- CaCu2Zn10 (space group Fmmm): r2SCAN meta-GGA elastic tensor component C<sub>11</sub> 142 GPa, elastic tensor component C<sub>12</sub> 60.2 GPa, elastic tensor component C<sub>13</sub> 61.0 GPa, elastic tensor component C<sub>22</sub> 137 GPa, elastic tensor component C<sub>23</sub> 69.2 GPa, elastic tensor component C<sub>33</sub> 142 GPa
- orthorhombic S3 Sr1 (space group Aea2): r²SCAN+rVV10 (remark: elastically unstable) elastic tensor component C<sub>44</sub> -11.2 GPa, elastic tensor component C<sub>55</sub> 7.3 GPa, elastic tensor component C<sub>66</sub> 25.5 GPa
- tetragonal Ni5 V1 Zn2 (space group I4/mmm): r2SCAN meta-GGA elastic tensor component C<sub>11</sub> 282 GPa, elastic tensor component C<sub>12</sub> 148 GPa, elastic tensor component C<sub>13</sub> 168 GPa, elastic tensor component C<sub>33</sub> 259 GPa, elastic tensor component C<sub>44</sub> 134 GPa, elastic tensor component C<sub>66</sub> 132 GPa
- tetragonal Mg1 Ru1 Sn4 (space group I4/mcm): r2SCAN meta-GGA elastic tensor component C<sub>11</sub> 174 GPa, elastic tensor component C<sub>12</sub> 38.7 GPa, elastic tensor component C<sub>13</sub> 42.5 GPa, elastic tensor component C<sub>33</sub> 167 GPa, elastic tensor component C<sub>44</sub> 48.5 GPa, elastic tensor component C<sub>66</sub> 59.1 GPa
- monoclinic Au5 Sr7 (space group C2/m): r2SCAN meta-GGA elastic tensor component C<sub>44</sub> 9.7 GPa, elastic tensor component C<sub>55</sub> 12.0 GPa, elastic tensor component C<sub>66</sub> 18.3 GPa, elastic tensor component C<sub>15</sub> -2.3 GPa, elastic tensor component C<sub>25</sub> -0.1 GPa, elastic tensor component C<sub>35</sub> 1.1 GPa
- monoclinic P6 Ti1 Y5 (space group C2/m): r2SCAN meta-GGA elastic tensor component C<sub>46</sub> 19.9 GPa
- TiAgZn (space group P4/nmm): r2SCAN meta-GGA elastic tensor component C<sub>11</sub> 199 GPa, elastic tensor component C<sub>12</sub> 53.1 GPa, elastic tensor component C<sub>13</sub> 81.4 GPa, elastic tensor component C<sub>33</sub> 153 GPa, elastic tensor component C<sub>44</sub> 61.8 GPa, elastic tensor component C<sub>66</sub> 10.2 GPa
- SnBr4 (space group P21/c): r²SCAN+rVV10 elastic tensor component C<sub>44</sub> 5.5 GPa, elastic tensor component C<sub>55</sub> 6.3 GPa, elastic tensor component C<sub>66</sub> 5.2 GPa, elastic tensor component C<sub>15</sub> 0.9 GPa, elastic tensor component C<sub>25</sub> -0.6 GPa, elastic tensor component C<sub>35</sub> 1.1 GPa
- monoclinic Au1 La2 Si2 (space group C2/m): r2SCAN meta-GGA elastic tensor component C<sub>44</sub> 51.9 GPa, elastic tensor component C<sub>55</sub> 41.0 GPa, elastic tensor component C<sub>66</sub> 44.4 GPa, elastic tensor component C<sub>15</sub> -12.0 GPa, elastic tensor component C<sub>25</sub> 0.3 GPa, elastic tensor component C<sub>35</sub> -19.6 GPa
- monoclinic C1 Nb1 Ti3 (space group C2/m): r2SCAN meta-GGA elastic tensor component C<sub>46</sub> -2.7 GPa
- FePd4Cu (space group Cmmm): r2SCAN meta-GGA elastic tensor component C<sub>11</sub> 237 GPa, elastic tensor component C<sub>12</sub> 162 GPa, elastic tensor component C<sub>13</sub> 135 GPa, elastic tensor component C<sub>22</sub> 217 GPa, elastic tensor component C<sub>23</sub> 163 GPa, elastic tensor component C<sub>33</sub> 237 GPa
- Ba2WMoO8 (space group I-4): r2SCAN meta-GGA elastic tensor component C<sub>16</sub> -11.4 GPa